Simulation summary

The (100) surface of Ag24Sb7SiS32 in Cm was studied in r²SCAN, where its specific surface energy equals 0.2 J/m2.

Within PBEsol, a Ca₃Au₃In(013) slab in Pnma, #62 is found to have a specific surface energy of 0.8 J/m2.

a EuNiGe₃(100) slab in I4mm, #107 (thickness t = 6.4 Å) was studied in SevenNet-l3i5 (machine-learned potential), where its specific surface energy equals 0.7 J/m2.

Within r²SCAN, the (010) surface of CuScW2O8 in P-1 (ending in half a plane of Cu over O) is found to have a specific surface energy of 0.5 J/m2.

Within r²SCAN+rVV10, the (102) surface of Zn4SbPI2 in I-42m is found to have a specific surface energy of 0.5 J/m2.

an A15 Nb₃Te(110) slab was studied in r²SCAN, where its specific surface energy equals 1.6 J/m2.

Within r²SCAN, an ordered YGe₀.₅Si₀.₅(211̄) slab in P2₁/m, #11 is found to have a specific surface energy of 1.1 J/m2.

a BaYCuSe₃(010) slab in Cmcm, #63 (top layer Ba, then 2 Se) was studied in r²SCAN+rVV10, where its specific surface energy equals 0.8 J/m2.